Sc<sub>3</sub>PtGa<sub>2</sub>AlGe<sub>2</sub> (Amm2, #38)
functional: DFT (r2SCAN)
electronic DOS at the Fermi energy: 0.44 per eV per atom

NbVCoPt (Pmmm, #47)
functional: DFT (r2SCAN)
electronic DOS at the Fermi energy: 0.63 per eV per atom

Sc2Hf (Cm)
functional: DFT (r2SCAN)
electronic DOS at the Fermi energy: 0.84 per eV per atom

LaNiIrSnP (P4/nmm)
functional: DFT (r2SCAN)
electronic DOS at the Fermi energy: 0.56 per eV per atom

Sr<sub>2</sub>Cu<sub>4</sub>Ge<sub>3</sub>Sb (P-4m2, #115)
functional: DFT (r2SCAN)
electronic DOS at the Fermi energy: 0.39 per eV per atom

BaCa<sub>3</sub>Pt (I4mm, #107)
functional: r2SCAN+rVV10
electronic DOS at the Fermi energy: 0.42 per eV per atom

ScNi2 (Fd-3m)
functional: DFT (r2SCAN)
electronic DOS at the Fermi energy: 0.63 per eV per atom

Sr2Cr2O5N (P4/mmm)
functional: r2SCAN+U
electronic DOS at the Fermi energy: 0.30 per eV per atom

Ca2AgGa4Al3 (P-4m2)
functional: DFT (r2SCAN)
electronic DOS at the Fermi energy: 0.22 per eV per atom

SrCaNi (P2<sub>1</sub>/m, #11)
functional: r2SCAN+rVV10
electronic DOS at the Fermi energy: 0.70 per eV per atom

Ca<sub>2</sub>Pd<sub>9</sub>As<sub>3</sub> (C2/c, #15)
functional: DFT (r2SCAN)
electronic DOS at the Fermi energy: 0.49 per eV per atom

BaSnTe<sub>2</sub>F (P4/nmm, #129)
functional: r2SCAN+rVV10
electronic DOS at the Fermi energy: 0.41 per eV per atom